hexagonal Ba$_2$IrPtSb$_2$ in #187 / DFT-r2SCAN / volume of the unit cell: 177.4 Å³ / number of atoms in the cell: 6
orthorhombic SnZr in #63 / DFT-r2SCAN / volume of the unit cell: 185.2 Å³ / number of formula units Z: 4
cubic AlBa$_2$O$_6$Ta in #225 / DFT-PBEsol / volume of the unit cell: 505.2 Å³ / number of formula units Z: 4
AuPH2 in P3121 / r2SCAN+rVV10 / volume of the unit cell (Z = 6): 361.9 Å³
monoclinic BF$_5$Mn in #15 / r2SCAN+U / volume of the unit cell: 367.1 Å³ / number of formula units Z: 4 / volume per atom: 13.11 Å³
trigonal CrNaSe$_2$ in #164 / PET-OMat-S (machine-learned potential) / volume of the unit cell (4 atoms): 84.99 Å³
Sc5Mg4Co2 in Pbam / DFT-r2SCAN / volume of the unit cell: 451.4 Å³ / number of formula units Z: 2 / volume per atom: 20.52 Å³
tetragonal Ge$_2$Ti in #139 / DFT-PBEsol / volume of the unit cell: 94.40 Å³ / number of formula units Z: 2 / volume per atom: 15.73 Å³
Co5B3O9F in Cm / PBE+U / volume of the unit cell (36 atoms): 367.2 Å³
orthorhombic B$_5$Ce$_2$Sc in #51 / DFT-PBE / volume of the unit cell: 204.3 Å³ / number of formula units Z: 2
monoclinic InN$_8$Sc$_6$Y in #12 / PET-OMAD-S (machine-learned potential) / volume of the unit cell (32 atoms): 375.6 Å³
cubic Ga$_3$InSb$_4$ in #215 / WC / volume of the unit cell: 245.2 Å³ / number of formula units Z: 1